Simulation summary

CdRuNiPb in F4̄3m by SevenNet-0 (machine-learned potential) -> cell volume V 272.9 Å³, number of atoms in the cell 16, volume per atom 17.05 Å³
hexagonal ZrO in P6̄2m by PBEsol -> cell volume V 75.48 Å³, number of formula units Z 3, volume per atom 12.58 Å³